* Cu₄SnP₁₀ (space group R3m, #160), point defect Hᵢ: r2SCAN with HSE06 band edges number of unpaired electrons per defect of charge +1 0.00, number of unpaired electrons per defect of charge 0 1, number of unpaired electrons per defect of charge -1 0.00